Task: estimate the r2SCAN+rVV10 result for NaTl2PuI6 [R3].
Answer: magnetic moment 5.0 μB per formula unit

Q: What does DFT-r2SCAN give for monoclinic AmH8KN4 [C2/c, no. 15]?
A: The total magnetic moment per formula unit is 6.00 μB.

Q: What does DFT-PBEsol give for MnFeCoAl [F-43m]?
A: The magnetic moment is 3.00 μB per formula unit.

Task: estimate the r2SCAN+U result for Li3CrO3F [P2/m].
Answer: total magnetization per formula unit 0.00 μB

Q: What does DFT-r2SCAN give for tetragonal F6MnTl2 [P42/mnm, no. 136] (remark: another spin order may be lower)?
A: The magnetic moment is 3.90 μB per formula unit.

Q: What does DFT-HSE06 give for monoclinic Ag2F5Li3Sr5Te5 [P2/c, no. 13]?
A: The net moment per formula unit is 0.00 μB.

Task: estimate the DFT-PBE result for hexagonal GaLaZn [P63mc, no. 186].
Answer: total spin moment per formula unit 0.00 μB

Task: estimate the r2SCAN+rVV10 result for orthorhombic lead(II) oxide [Ibam, no. 72].
Answer: total spin moment 0.00 μB/formula unit

Task: estimate the r2SCAN+rVV10 result for tetragonal CuGaMg2Se4 [I-42m, no. 121].
Answer: magnetic moment 0.00 μB per formula unit

Q: What does r2SCAN+rVV10 give for hexagonal In2P2Sr [P63/mmc, no. 194]?
A: The total spin moment is 0.00 μB per formula unit.

Q: What does DFT-PBE give for trigonal cerium(III) oxide [P-3m1, no. 164]?
A: The net magnetic moment is 2.0 μB per formula unit.

Q: What does r2SCAN+rVV10 give for monoclinic Se5Sn6 [C2/m, no. 12]?
A: The total spin moment is 0.00 μB per formula unit.

Task: estimate the DFT-r2SCAN result for monoclinic O6TeVZn [C2/c, no. 15].
Answer: net moment per formula unit 1.00 μB

Task: estimate the r2SCAN+U result for Sr16Ti8O31 [P-1].
Answer: total magnetic moment per formula unit 2.00 μB

Q: What does r2SCAN+U give for MgNiTeO6 [P-31c]?
A: The net magnetisation is 0.00 μB per formula unit.

Task: estimate the DFT-r2SCAN result for orthorhombic BeCdK4O4 [I222, no. 23].
Answer: net moment 0.00 μB/formula unit

Task: estimate the DFT-HSE06 result for hexagonal B2Fe3Zr [P6/mmm, no. 191] (remark: other calculations of this phase find no net moment).
Answer: magnetic moment per formula unit 7.46 μB

Task: estimate the DFT-r2SCAN result for CaGa [Cmcm].
Answer: net moment per formula unit 0.00 μB

Task: estimate the DFT-r2SCAN result for tetragonal CuNiSi2 [P-4m2, no. 115].
Answer: magnetic moment 0.00 μB per formula unit

Q: What does WC give for tetragonal Co2IrZn [P4/mmm, no. 123] (remark: another spin order may be lower)?
A: The total spin moment is 3.86 μB per formula unit.

Q: What does PBE+U give for K2Fe3ZrF12 [R-3m] (remark: another spin order may be lower)?
A: The magnetic moment is 4.00 μB/formula unit.

Task: estimate the DFT-r2SCAN result for trigonal OV2Zn4 [P-3m1, no. 164].
Answer: net magnetic moment 0.00 μB per formula unit

Q: What does r2SCAN+rVV10 give for hexagonal AgKTe [P63/mmc, no. 194]?
A: The total spin moment is 0.00 μB/formula unit.

Task: estimate the r2SCAN+U result for HfV2O6 [C2/m].
Answer: total magnetic moment 0.00 μB/formula unit

Q: What does DFT-r2SCAN give for hexagonal Ru7W [P-6m2, no. 187]?
A: The net moment is 0.00 μB/formula unit.

Task: estimate the r2SCAN+U result for NaMoF4 [P21/c].
Answer: total magnetic moment per formula unit 0.00 μB

Task: estimate the AM05 result for tetragonal Al2Fe2PdRhTi2 [P-4m2, no. 115] (remark: doubtful).
Answer: magnetic moment per formula unit 0.01 μB

Q: What does r2SCAN+rVV10 give for K2PtCl6-type rubidium hafnium chloride?
A: The magnetic moment is 0.00 μB per formula unit.

Task: estimate the DFT-r2SCAN result for hexagonal B2CsO6Ta [P-62m, no. 189].
Answer: magnetic moment 0.00 μB/formula unit

Task: estimate the r2SCAN+rVV10 result for rhombohedral AlNb2ScTe6 [R-3m, no. 166].
Answer: magnetic moment per formula unit 0.00 μB

Task: estimate the DFT (LDA) result for quaternary Heusler CoMnRhSn.
Answer: total magnetic moment 4.97 μB/formula unit

Task: estimate the DFT-PBE result for tetragonal F6MoRb2 [I4/mmm, no. 139].
Answer: total magnetic moment 0.00 μB per formula unit